Within PET-OMAD-S+D3(BJ) (machine-learned potential), N2ScY (I4_1/amd) is found to have a cell volume of 199.2 Å³ and a number of formula units Z of 4.
V4Pd3Pt (Fmm2) was studied in MACE-MPA-0 (machine-learned potential), where its cell volume (Z = 4) equals 456.6 Å³.
Within PET-OMat-S (machine-learned potential), C4HfNb3 (Pm-3m) is found to have a cell volume (8 atoms) of 93.45 Å³ and a volume per atom of 11.68 Å³.
MgSn2Bi2 (R-3m) was studied in HSE06, where its cell volume (hexagonal axes) equals 448.3 Å³ and its number of formula units Z equals 3.
rock-salt magnesium sulfide (Fm-3m) was studied in optB88-vdW, where its cell volume (Z = 4) equals 142.0 Å³ and its volume per atom equals 17.75 Å³.
antimonselite (antimony selenide) was studied in PET-OMATPES (a learned potential that was trained on r2SCAN), at its own relaxed structure and not DFT's, where its cell volume equals 579.6 Å³, its number of atoms in the cell equals 20 and its volume per atom equals 28.98 Å³.
CuNi2 (I4_1/amd) was studied in r2SCAN, where its cell volume (Z = 8) equals 258.7 Å³.
Sc2TiSe4 (Cmmm) was studied in r2SCAN (remark: doubtful), where its cell volume (Z = 2) equals 311.0 Å³.